Simulation summary

crystal & symmetry & functional & result \\
\hline
Cu6IrO8Cl & Fm-3m & DFT (r2SCAN) & unit cell volume 739.8 Å³; number of formula units Z 4 \\
K2TaNbO6 & C2 & MACE-MPA-0 (machine-learned potential) & unit cell volume 331.4 Å³; number of formula units Z 2; volume per atom 16.57 Å³ \\
Y11AgTa4O28 & P2 & r²SCANh & unit cell volume (44 atoms) 581.7 Å³ \\
ordered Mg0.75Cd0.25S & P-43m & DFT (PBEsol) & unit cell volume 184.4 Å³; number of atoms in the cell 8 \\
Mg3MnNi8 & R3m & DFT (r2SCAN) & unit cell volume (hexagonal axes) 454.3 Å³; number of formula units Z 3 \\
BiAsS3 & P1 & r²SCAN+rVV10 & unit cell volume 1968 Å³; number of atoms in the cell 80 \\
K4Li2Hg2S5 & Fmm2 & r²SCAN+rVV10 & unit cell volume 1374 Å³; number of formula units Z 4 \\
Ba2SnF8 & C2/m & DFT (r2SCAN) & unit cell volume (Z = 2) 404.1 Å³ \\
Na16Si7O20(O2)2 & P1 & hybrid DFT (HSE06) & unit cell volume 628.4 Å³; number of atoms in the cell 47 \\
Na2SrGeS4 & R3c & rev-vdW-DF2 & unit cell volume (hexagonal axes, Z = 18) 3336 Å³ \\
ordered ZnS0.25Se0.75 & Amm2 & PET-OMat-S (machine-learned potential) & unit cell volume 363.8 Å³; number of atoms in the cell 16 \\
ZrAu2Zn & P4/mmm & DFT (r2SCAN) & unit cell volume (Z = 1) 70.20 Å³ \\
HfTaSi & I4/mmm & DFT (r2SCAN) & unit cell volume 212.6 Å³; number of formula units Z 4 \\
Na2LiUCl6 & R3 & r²SCAN+U & unit cell volume (hexagonal axes, Z = 3) 771.9 Å³ \\
C6H6B2F2O4 & P-1 & HSE06+D3 & unit cell volume 187.7 Å³; number of formula units Z 1 \\
L12-ordered AgCu3 & - & EAM (force field) & unit cell volume (Z = 1) 54.16 Å³; volume per atom 13.54 Å³ \\
Y5Ir2Te2 & Cmce & r²SCAN+rVV10 & unit cell volume 930.2 Å³; number of formula units Z 4; volume per atom 25.84 Å³ \\
K2Ba4Hf4RuOsO18 & P2/m & DFT (r2SCAN) & unit cell volume 411.9 Å³; number of formula units Z 1 \\
LaYNb2O8 & C2 & DFT (PBE) & unit cell volume (Z = 2) 322.9 Å³ \\
MgPb3Sn2S6 & P3m1 & SevenNet-0 (machine-learned potential) & unit cell volume 296.9 Å³; number of atoms in the cell 12 \\
KOs2O6 & P4/mmm & DFT (PBE) & unit cell volume 113.1 Å³; number of formula units Z 1 \\
TaWSn & P4/nmm & DFT (r2SCAN) & unit cell volume (Z = 2) 112.1 Å³; volume per atom 18.69 Å³ \\
Mn4Al3C2 & P4/mmm & DFT (PBE) & unit cell volume 184.1 Å³; number of atoms in the cell 18 \\
zinc cyanamide (ZnCN2) & R-3m & rSCAN & unit cell volume (hexagonal axes, 12 atoms) 126.6 Å³ \\
Pt3Au2Cu2 & P-1 & PET-OMAD-S (machine-learned potential) & unit cell volume 102.0 Å³; number of formula units Z 1 \\
AuCuSn2 & Pnnm & DFT (PBE) & unit cell volume (Z = 2) 173.3 Å³; volume per atom 21.66 Å³ \\
cubic perovskite strontium ferrate(IV) & - & DFT (PBEsol) & unit cell volume (5 atoms) 54.20 Å³ \\
AgReO4 & Pmn21 & DFT (r2SCAN) & unit cell volume (Z = 2) 187.7 Å³ \\
ZrPt3 & P6_3/mmc & DFT (PBE) & unit cell volume 132.7 Å³; number of formula units Z 2 \\
palmierite-type K2PbMo2O8 & - & DFT (PBEsol) & unit cell volume (hexagonal axes, Z = 3) 641.7 Å³; volume per atom 16.45 Å³ \\
Sc2Zr2Se5S & Pm & DFT (PBEsol) & unit cell volume 228.4 Å³; number of formula units Z 1; volume per atom 22.84 Å³ \\
Sc6CoCu5 & Immm & DFT (r2SCAN) & unit cell volume 402.0 Å³; number of atoms in the cell 24 \\